Calculated properties

[DFT (LDA)] VFe₂ (I4/mmm): cell volume V = 65.78 Å³, number of atoms in the cell = 6
[DFT-PBEsol] InGa₆Sb₇ (I-4m2): unit-cell volume (Z = 2) = 823.3 Å³, volume per atom = 29.40 Å³